We ran DFT (r2SCAN) on SrCaPt2Zn2 [P-3m1] and found that its interband contribution to ε2 at 3 eV is 8.6 and its interband contribution to ε2 at 5 eV is 3.3.
When HfIrPtCu [Pmmm, no. 47] is calculated with DFT (r2SCAN), the interband contribution to ε2 at 3 eV is 25 and the interband contribution to ε2 at 5 eV is 11.
When YWB3 [P21/m, no. 11] is calculated with DFT (r2SCAN), the interband contribution to ε2 at 0.5 eV is 43, the interband contribution to ε2 at 0.75 eV is 35, the interband contribution to ε2 at 1 eV is 31, the interband contribution to ε2 at 1.25 eV is 27, the interband contribution to ε2 at 1.5 eV is 22 and the interband contribution to ε2 at 2 eV is 17.
We ran r2SCAN+rVV10 on PtSnTe4 [P2/m] and found that its interband contribution to ε2 at 3 eV is 11 and its interband contribution to ε2 at 5 eV is 7.4.
We ran r2SCAN+rVV10 on Sr2MgZnBi4 [I-4m2, no. 119] and found that its interband contribution to ε2 at 0.5 eV is 8.7, its interband contribution to ε2 at 0.75 eV is 8.8, its interband contribution to ε2 at 1 eV is 4.1, its interband contribution to ε2 at 1.25 eV is 3.1, its interband contribution to ε2 at 1.5 eV is 3.7 and its interband contribution to ε2 at 2 eV is 5.8.
We ran DFT (r2SCAN) on SrPd [Pnma] and found that its interband contribution to ε2 at 0.5 eV is 50, its interband contribution to ε2 at 0.75 eV is 41, its interband contribution to ε2 at 1 eV is 33, its interband contribution to ε2 at 1.25 eV is 25, its interband contribution to ε2 at 1.5 eV is 16 and its interband contribution to ε2 at 2 eV is 10.
When Y2PtZn5 [Cmcm, no. 63] is calculated with DFT (r2SCAN), the interband contribution to ε2 at 0.5 eV is 101, the interband contribution to ε2 at 0.75 eV is 75, the interband contribution to ε2 at 1 eV is 63, the interband contribution to ε2 at 1.25 eV is 45, the interband contribution to ε2 at 1.5 eV is 30 and the interband contribution to ε2 at 2 eV is 13.
We ran DFT (r2SCAN) on La2Ta3Si4 [P21/c, no. 14] and found that its interband contribution to ε2 at 0.5 eV is 44, its interband contribution to ε2 at 0.75 eV is 40, its interband contribution to ε2 at 1 eV is 34, its interband contribution to ε2 at 1.25 eV is 27, its interband contribution to ε2 at 1.5 eV is 25 and its interband contribution to ε2 at 2 eV is 19.
We ran DFT (r2SCAN) on Sc2Pd3Ag3 [P63/mmc] and found that its interband contribution to ε2 at 3 eV is 14 and its interband contribution to ε2 at 5 eV is 5.6.
When CaNiGa5 [P4/mmm] is calculated with DFT (r2SCAN), the interband contribution to ε2 at 0.5 eV is 54, the interband contribution to ε2 at 0.75 eV is 41, the interband contribution to ε2 at 1 eV is 43, the interband contribution to ε2 at 1.25 eV is 44, the interband contribution to ε2 at 1.5 eV is 41 and the interband contribution to ε2 at 2 eV is 29.
When Zr2CoPTe [P63/mmc] is calculated with DFT (r2SCAN), the interband contribution to ε2 at 3 eV is 18 and the interband contribution to ε2 at 5 eV is 9.9.
When La3Pd4As4 [Immm] is calculated with DFT (r2SCAN), the interband contribution to ε2 at 0.5 eV is 31, the interband contribution to ε2 at 0.75 eV is 30, the interband contribution to ε2 at 1 eV is 23, the interband contribution to ε2 at 1.25 eV is 21, the interband contribution to ε2 at 1.5 eV is 14 and the interband contribution to ε2 at 2 eV is 15.